According to r2SCAN, PdIn2Sn2 [No. 141] has a DOS(E_F) (with SOC) of 0.45 per eV per atom.
At the r2SCAN+rVV10 level, Mn2PtS6 [No. 12] (absolute temperature 300 K) shows a phonon frequency at 50% of cumulative κ_lat (grain size 100 nm) of 92 cm^-1 and a phonon frequency at 90% of cumulative κ_lat (grain size 100 nm) of 162 cm^-1.
According to r2SCAN, CrRhPt2 [No. 139] has a Cr 3d PDOS per atom integrated over occupied states of 4.9, an occupied Cr 3d band center relative to the Fermi level of -2.02 eV, a Rh 4d PDOS per atom integrated over occupied states of 8.3, an occupied Rh 4d band center relative to the Fermi level of -2.64 eV, a Pt 5d PDOS per atom integrated over occupied states of 8.9 and an occupied Pt 5d band center relative to the Fermi level of -3.85 eV.
At the r2SCAN+rVV10 with HSE06 band edges level, P4/nmm LaCuOS(001) on F-43m DyNiSb(100) (remark: 4f levels left out) shows a valence-band edge of LaCuOS above that of DyNiSb of -1.21 eV and a conduction-band edge of LaCuOS above that of DyNiSb of 1.22 eV.
According to r2SCAN, Mg5PdZn4 [No. 123] has a free-carrier plasma frequency of 7.28 eV, a root-mean-square Fermi velocity of 10.9 ×10⁵ m/s, a ρλ of 10.7 ×10⁻¹⁶ Ω m², a minimum plasma frequency of 6.59 eV, a max. plasma freq. of 7.60 eV and a resistivity–mean free path product along the best axis of 9.99 ×10⁻¹⁶ Ω m².
At the r2SCAN+rVV10 level, Cs2TeS3 [No. 14] shows a centroid of the occupied S 3p PDOS (E_VBM = 0) of -1.27 eV.
According to PBE0, N vacancy in h-BN [P63/mmc] has a (+/0) thermodynamic transition level above the valence band edge of 3.73 eV and a (0/-) thermodynamic transition level above the valence band edge of 4.66 eV.
At the r2SCAN level, the (101) surface plane of Fe2MnAl [No. 107] (top layer half a layer of Fe, then Al and, on the other side, top layer half a layer of Fe, then Mn) shows a mean specific surface energy of 2.14 J m⁻² and a mean tensile surface stress τ (in-plane average) of 2.1 N/m.
According to HSE06, the vacancy-hydrogen pair (V_{Si}–H_{i}) in sinoite (Si2N2O) (remark: the host may rearrange around v_Si–H_i(+1); the host may rearrange around v_Si–H_i(-1)) has a (+/-) thermodynamic transition level above the valence band edge of 1.98 eV and a (+/-) thermodynamic transition level below the conduction band edge of 4.62 eV.
At the r2SCAN level, NbMoGaC [No. 164] shows a free-carrier plasma frequency of 4.35 eV, a root-mean-square Fermi velocity of 4.56 ×10⁵ m/s, a ρλ of 12.9 ×10⁻¹⁶ Ω m², a minimum plasma frequency of 1.62 eV, a max. plasma freq. of 5.20 eV and a resistivity–mean free path product along the best axis of 9.18 ×10⁻¹⁶ Ω m².
At the r2SCAN level, La2SiO4Te [Pbcm] (at 600 K) shows a κ_L ∥ a (within one 100 nm grain) of 1.3 W m-1 K-1, a phonon thermal conductivity in the b direction inside one 100 nm grain of 1.4 W m-1 K-1 and a phonon thermal conductivity in the c direction inside one 100 nm grain of 1.1 W m-1 K-1.
According to PBEsol, CsLiMnTe2 [I-4m2] (-0.8% biaxial strain in the (001) plane) (remark: not the ground state; without LO-TO splitting) has a highest Γ-point phonon frequency of 329 cm^-1.
At the v2-sregTM level, CaNiSi3 [No. 107] shows an electronic DOS in a window of about ±0.4 eV centered on the Fermi energy of 0.282 states/eV per atom.
At the r2SCAN level, Sr2In3Sn2 [C2/m] shows a strontium electric field gradient (V_zz) of 2.18 ×10²¹ V/m², an asymmetry parameter of the electric field gradient at Sr of 0.66, a Sr quadrupolar coupling constant C_Q (absolute value) of 16.1 MHz, a maximum strontium nuclear quadrupole resonance (NQR) frequency of 2.58 MHz, a tin electric field gradient (V_zz) of -6.53 ×10²¹ V/m² and an asymmetry parameter of the electric field gradient at Sn of 0.80.
According to r2SCAN+U, MnHfF6 [No. 225] has a calculated band gap of 5.16 eV.
According to r2SCAN, LaPdBN [No. 129] has a minimum boron–nitrogen bond distance d_min of 1.41 Å, a minimum palladium–boron bond distance d_min of 2.32 Å and a minimum lanthanum–nitrogen bond distance d_min of 2.51 Å.
According to vdW-DF3-opt2, C10H2I2O2S2 [No. 15] has a hole eff. mass (directional harmonic avg.) of 1.783 m_0.
According to PBEsol, the (100) surface plane of ScNiSi3 [No. 65] (7.6-Å-thick slab) has a workfunction of 4.66 eV.
At the r2SCAN level, BaGa2O4 [No. 173] (absolute temperature 300 K) shows a phonon frequency at 50% of cumulative κ_lat (grain size 100 nm) of 36 cm^-1 and a phonon frequency at 90% of cumulative κ_lat (grain size 100 nm) of 210 cm^-1.
At the HSE06 level, Na3CoCr3O8 [No. 166] shows a largest sphere-integrated Cr moment magnitude of 2.45 Bohr magnetons and a largest sphere-integrated Co moment magnitude of 1.17 Bohr magnetons.
According to r2SCAN+rVV10, the Mössbauer hyperfine parameters of 119Sn in BaSr2SnCl8 [No. 47] has an isomeric shift of Sn referred to CaSnO3 or SnO2 of 4.40 mm/s, a quadrupole splitting (QS) at the Sn site of -0.12 mm/s, a tin electric field gradient (V_zz) of 1.38 ×10²¹ V/m² and an asymmetry parameter of the electric field gradient at Sn of 0.37.
According to r2SCAN, GeSiC [No. 46] (P = 3 GPa) has an electronic DOS in a window of about ±0.2 eV centered on the Fermi energy of 0.339 states/eV per atom.
According to r2SCAN, Zr4AlSi [No. 124] has a reflectance at a wavelength of 450 nm of 48 %, a reflectance at a wavelength of 550 nm of 53 %, a reflectance at a wavelength of 633 nm of 52 % and a reflectance at a wavelength of 650 nm of 52 %.
According to HSE06, the (01-12) surface plane of Ba4HfO6 [No. 167] (top layer O, then 2 Ba, O, O, Ba and O, from the bulk band edges) has a surface ionisation energy of 3.44 eV.
According to r2SCAN, Sr2Nb2O5N [P4/mmm] has a minimum niobium–nitrogen bond distance d_min of 1.98 Å, a minimum niobium–oxygen bond distance d_min of 2.02 Å, a minimum strontium–oxygen bond distance d_min of 2.82 Å and a minimum strontium–nitrogen bond distance d_min of 2.85 Å.
According to r2SCAN+U, NiFe2(PO4)3 [No. 167] has a mean on-site force constant Φ_ii of Ni of 126 N/m, a mean on-site force constant Φ_ii of Fe of 247 N/m, a mean on-site force constant Φ_ii of P of 831 N/m and a mean on-site force constant Φ_ii of O of 321 N/m.
According to r2SCAN+U, AlVO4 [No. 63] has a shear elastic modulus of 75.5 GPa and a Young's modulus (Y) of 188 GPa.
According to r2SCAN, Rh7As [No. 225] has a bulk modulus K of 259 GPa.
At the isotropic Eliashberg theory in r2SCAN level, Ti7N6 [R-3] (spin-orbit: if heavy) shows an isotropic Eliashberg T_c of 0.8 K.
At the r2SCAN+rVV10 level, C4H6N2O4 [P-1] shows a splitting of the top two valence bands of 0.02 eV.
At the HSEsol level, NaMg16Zn15Te31F [Cm] shows a density ρ of 4.56 g/cm3.
At the r2SCAN+SOC level, TiPtS2Te2 [No. 156] shows a net magnetic moment μ of 0.04 Bohr magnetons per atom.